hybrid DFT (HSE06) predicts that NiGe3P4 (I-42m) has a calculated smallest direct band-gap energy Eg,dir of 0.62 eV.

DFT (r2SCAN) gives ZrNbAs (#139) a total magnetic moment per atom of 0.00 μB per atom.